Calculated properties

| formula | space group | functional | remark | result |
|---|---|---|---|---|
| Ba3Pa2As2O5 | I4/mmm | r²SCAN shifted to the HSE06 gap+SOC | - | theoretical absorption threshold measured from the band-gap energy 0.62 eV; photon energy at which the direct absorption coefficient reaches 10 μm⁻¹ 2.46 eV; linear absorption coefficient (direct transitions, 589 nm) 4.8 per μm; limiting efficiency of a 0.5-micrometre-thick solar cell based on the direct absorption spectrum 20.1 % |
| Rb3KAg2P2 | Pm | r²SCAN+rVV10 shifted to the HSE06 gap | - | theoretical absorption threshold measured from the band-gap energy 0.33 eV; photon energy at which the direct absorption coefficient reaches 10 μm⁻¹ 2.47 eV; linear absorption coefficient (direct transitions, 589 nm) 0.49 per μm; limiting efficiency of a 0.5-micrometre-thick solar cell based on the direct absorption spectrum 19.0 % |
| Na2SnAs2Se6 | P-3 | r²SCAN+rVV10 shifted to the HSE06 gap | - | theoretical absorption threshold measured from the band-gap energy 0.66 eV; photon energy at which the direct absorption coefficient reaches 10 μm⁻¹ 2.45 eV; linear absorption coefficient (direct transitions, 589 nm) 6.0 per μm; limiting efficiency of a 0.5-micrometre-thick solar cell based on the direct absorption spectrum 16.0 % |
| Ca2MnSe3 | Pnma | r²SCAN shifted to the HSE06 gap | - | theoretical absorption threshold measured from the band-gap energy 0.36 eV; photon energy at which the direct absorption coefficient reaches 10 μm⁻¹ 3.47 eV; linear absorption coefficient (direct transitions, 589 nm) 0.00 per μm; limiting efficiency of a 0.5-micrometre-thick solar cell based on the direct absorption spectrum 3.4 % |
| Co3O2F4 | P21/c | r²SCAN+U shifted to the HSE06 gap | - | theoretical absorption threshold measured from the band-gap energy 0.01 eV; photon energy at which the direct absorption coefficient reaches 10 μm⁻¹ 2.53 eV; linear absorption coefficient (direct transitions, 589 nm) 0.00 per μm; limiting efficiency of a 0.5-micrometre-thick solar cell based on the direct absorption spectrum 12.2 % |
| Ge4Se9 | Pca21 | r²SCAN+rVV10 shifted to the HSE06 gap | - | theoretical absorption threshold measured from the band-gap energy 0.19 eV; photon energy at which the direct absorption coefficient reaches 10 μm⁻¹ 3.07 eV; linear absorption coefficient (direct transitions, 589 nm) 0.00 per μm; limiting efficiency of a 0.5-micrometre-thick solar cell based on the direct absorption spectrum 12.4 % |
| Ca2PtPuO6 | C2/m | r²SCAN shifted to the HSE06 gap | - | theoretical absorption threshold measured from the band-gap energy 0.12 eV; photon energy at which the direct absorption coefficient reaches 10 μm⁻¹ 1.76 eV; linear absorption coefficient (direct transitions, 589 nm) 16 per μm; limiting efficiency of a 0.5-micrometre-thick solar cell based on the direct absorption spectrum 26.4 % |
| CuInZrSe3 | P21/m | r²SCAN shifted to the HSE06 gap | - | theoretical absorption threshold measured from the band-gap energy 0.32 eV; photon energy at which the direct absorption coefficient reaches 10 μm⁻¹ 2.06 eV; linear absorption coefficient (direct transitions, 589 nm) 14 per μm; limiting efficiency of a 0.5-micrometre-thick solar cell based on the direct absorption spectrum 17.0 % |
| NaSn2SbBr8 | P2/m | r²SCAN+rVV10 shifted to the HSE06 gap | - | theoretical absorption threshold measured from the band-gap energy 0.52 eV; photon energy at which the direct absorption coefficient reaches 10 μm⁻¹ 2.65 eV; linear absorption coefficient (direct transitions, 589 nm) 0.00 per μm; limiting efficiency of a 0.5-micrometre-thick solar cell based on the direct absorption spectrum 8.9 % |
| C6H16I2N2Pd | C2/c | r²SCAN+rVV10 shifted to the HSE06 gap | - | theoretical absorption threshold measured from the band-gap energy 0.16 eV; photon energy at which the direct absorption coefficient reaches 10 μm⁻¹ 3.11 eV; linear absorption coefficient (direct transitions, 589 nm) 0.00 per μm; limiting efficiency of a 0.5-micrometre-thick solar cell based on the direct absorption spectrum 6.4 % |
| zinc selenide | R3m | r²SCAN shifted to the HSE06 gap | - | theoretical absorption threshold measured from the band-gap energy 0.04 eV; photon energy at which the direct absorption coefficient reaches 10 μm⁻¹ 3.85 eV; linear absorption coefficient (direct transitions, 589 nm) 0.00 per μm; limiting efficiency of a 0.5-micrometre-thick solar cell based on the direct absorption spectrum 12.4 % |
| SrCa2SbN | P4/mmm | r²SCAN shifted to the HSE06 gap | - | theoretical absorption threshold measured from the band-gap energy 0.08 eV; photon energy at which the direct absorption coefficient reaches 10 μm⁻¹ 2.40 eV; linear absorption coefficient (direct transitions, 589 nm) 4.7 per μm; limiting efficiency of a 0.5-micrometre-thick solar cell based on the direct absorption spectrum 28.3 % |
| Ag2InAlSe4 | I-4 | r²SCAN+rVV10 shifted to the HSE06 gap | - | theoretical absorption threshold measured from the band-gap energy 0.13 eV; photon energy at which the direct absorption coefficient reaches 10 μm⁻¹ 2.90 eV; linear absorption coefficient (direct transitions, 589 nm) 4.5 per μm; limiting efficiency of a 0.5-micrometre-thick solar cell based on the direct absorption spectrum 26.7 % |
| PdAuTeO6 | C2/c | r²SCAN shifted to the HSE06 gap | - | theoretical absorption threshold measured from the band-gap energy 0.21 eV; photon energy at which the direct absorption coefficient reaches 10 μm⁻¹ 1.60 eV; limiting efficiency of a 0.5-micrometre-thick solar cell based on the direct absorption spectrum 27.1 % |
| Ac2O2Te | I4/mmm | r²SCAN shifted to the HSE06 gap+SOC | - | theoretical absorption threshold measured from the band-gap energy 0.11 eV; photon energy at which the direct absorption coefficient reaches 10 μm⁻¹ 3.42 eV; linear absorption coefficient (direct transitions, 589 nm) 0.00 per μm; limiting efficiency of a 0.5-micrometre-thick solar cell based on the direct absorption spectrum 7.1 % |
| K2IrO4 | C2/m | r²SCAN shifted to the HSE06 gap | - | theoretical absorption threshold measured from the band-gap energy 0.17 eV; photon energy at which the direct absorption coefficient reaches 10 μm⁻¹ 1.67 eV; linear absorption coefficient (direct transitions, 589 nm) 1.6 per μm; limiting efficiency of a 0.5-micrometre-thick solar cell based on the direct absorption spectrum 23.0 % |
| K2NaTlO3 | P21/c | r²SCAN shifted to the HSE06 gap | - | theoretical absorption threshold measured from the band-gap energy 0.03 eV; photon energy at which the direct absorption coefficient reaches 10 μm⁻¹ 3.13 eV; linear absorption coefficient (direct transitions, 589 nm) 0.00 per μm; limiting efficiency of a 0.5-micrometre-thick solar cell based on the direct absorption spectrum 8.7 % |
| PrPS | Pnma | r²SCAN shifted to the HSE06 gap | 4f levels left out | theoretical absorption threshold measured from the band-gap energy 0.72 eV; photon energy at which the direct absorption coefficient reaches 10 μm⁻¹ 2.93 eV; linear absorption coefficient (direct transitions, 589 nm) 6.5 per μm; limiting efficiency of a 0.5-micrometre-thick solar cell based on the direct absorption spectrum 12.6 % |
| Sr4GeP4 | P42/nmc | r²SCAN+rVV10 shifted to the HSE06 gap | - | theoretical absorption threshold measured from the band-gap energy 0.60 eV; photon energy at which the direct absorption coefficient reaches 10 μm⁻¹ 2.15 eV; linear absorption coefficient (direct transitions, 589 nm) 9.1 per μm; limiting efficiency of a 0.5-micrometre-thick solar cell based on the direct absorption spectrum 18.3 % |
| Rb3Sm2AcTe6 | C2/m | r²SCAN+rVV10 shifted to the HSE06 gap | 4f levels left out | theoretical absorption threshold measured from the band-gap energy 0.61 eV; photon energy at which the direct absorption coefficient reaches 10 μm⁻¹ 2.90 eV; linear absorption coefficient (direct transitions, 589 nm) 0.00 per μm; limiting efficiency of a 0.5-micrometre-thick solar cell based on the direct absorption spectrum 6.2 % |
| K5Te3 | I4/m | r²SCAN+rVV10 shifted to the HSE06 gap | - | theoretical absorption threshold measured from the band-gap energy 1.95 eV; photon energy at which the direct absorption coefficient reaches 10 μm⁻¹ 2.86 eV; linear absorption coefficient (direct transitions, 589 nm) 0.35 per μm; limiting efficiency of a 0.5-micrometre-thick solar cell based on the direct absorption spectrum 7.5 % |
| K2AuH3 | C2/c | r²SCAN shifted to the HSE06 gap | - | theoretical absorption threshold measured from the band-gap energy 0.04 eV; photon energy at which the direct absorption coefficient reaches 10 μm⁻¹ 3.10 eV; linear absorption coefficient (direct transitions, 589 nm) 1.5 per μm; limiting efficiency of a 0.5-micrometre-thick solar cell based on the direct absorption spectrum 22.5 % |
| Nd2OsO5 | I4/m | r²SCAN shifted to the HSE06 gap | 4f levels left out | theoretical absorption threshold measured from the band-gap energy 0.15 eV; photon energy at which the direct absorption coefficient reaches 10 μm⁻¹ 2.38 eV; linear absorption coefficient (direct transitions, 589 nm) 1.8 per μm; limiting efficiency of a 0.5-micrometre-thick solar cell based on the direct absorption spectrum 16.3 % |
| BaHoCo4O7 | Cmc21 | r²SCAN+U shifted to the HSE06 gap | 4f levels left out | theoretical absorption threshold measured from the band-gap energy 0.04 eV; photon energy at which the direct absorption coefficient reaches 10 μm⁻¹ 2.47 eV; linear absorption coefficient (direct transitions, 589 nm) 0.00 per μm; limiting efficiency of a 0.5-micrometre-thick solar cell based on the direct absorption spectrum 17.7 % |